Simulation summary

Task: estimate the r2SCAN result for Zn2AuHf2 (space group P4/mbm, #127).
Answer: volume of the unit cell (10 atoms) 175.0 Å³ and volume per atom 17.50 Å³

Task: estimate the WC result for Al2Ir2Fe2MnTi (space group P-4m2, #115).
Answer: cell volume (8 atoms) 102.2 Å³

Q: What does r2SCAN+rVV10 give for VLi4Na2SbS8 (space group P-42m, #111)?
A: The volume of the unit cell (16 atoms) is 345.6 Å³.

Task: estimate the HSE06 result for YCa2SbO6 (space group Fm-3m, #225).
Answer: volume of the conventional unit cell (Z = 4) 555.9 Å³ and volume per atom 13.90 Å³